At the r²SCAN+rVV10 level, Fr1 I2 Tl1 [R-3m] shows a cell volume (hexagonal axes) of 601.1 Å³ and a number of atoms in the cell of 12.
At the r²SCAN+rVV10 level, Hf1 Se1 [P-6m2] shows a cell volume (2 atoms) of 38.26 Å³.
According to r²SCAN, La1 Ni4 Sn2 Y1 [P-6m2] has a cell volume (Z = 1) of 150.8 Å³.
At the r²SCAN-L level, Ag1 Al6 Co2 Cu1 [P3m1] shows a cell volume of 146.9 Å³ and a number of atoms in the cell of 10.
At the PBEsol level, C2 Ca2 Tc1 [Pnma] shows a cell volume (20 atoms) of 346.4 Å³ and a volume per atom of 17.32 Å³.
At the rev-vdW-DF2 level, BaV6O11 [P63/mmc] shows a cell volume (Z = 2) of 376.6 Å³.
According to PBE, Ba3 P4 Pb3 S16 [C2/m] has a cell volume of 1345 Å³, a number of atoms in the cell of 52 and a volume per atom of 25.86 Å³.
At the PBEsol level, Al8 Cu1 Ni4 Rh1 [Cmmm] shows a cell volume (Z = 2) of 380.6 Å³ and a volume per atom of 13.59 Å³.
At the r²SCAN level, Ba2 Cu1 O6 U1 [Fm-3m] shows a cell volume (Z = 4) of 586.5 Å³.
At the PBE level, AgCuAl2 [R3m] shows a cell volume (hexagonal axes, Z = 3) of 187.1 Å³.
At the r²SCAN level, TaNi4Zn [F-43m] shows a cell volume of 288.0 Å³, a number of atoms in the cell of 24 and a volume per atom of 12.00 Å³.
According to HSE06+D3, 2H-tungsten(IV) sulfide has a cell volume of 107.8 Å³ and a number of formula units Z of 2.
At the r²SCAN+U+rVV10 level, CrCl3 [C2/m] shows a cell volume of 356.8 Å³ and a number of atoms in the cell of 16.
At the LDA level, C4 Si1 Sn3 [P-43m] shows a cell volume (8 atoms) of 110.2 Å³.
According to GFN1-xTB (tight binding), Al2 As7 Ga6 N1 [P3m1] has a cell volume of 351.6 Å³ and a number of atoms in the cell of 16.
At the PBEsol level, Lu2 Na2 O3 S1 [C2] (remark: doubtful: the cell's symmetry or starting geometry may have kept it from a lower structure) shows a cell volume of 243.4 Å³, a number of atoms in the cell of 16 and a volume per atom of 15.21 Å³.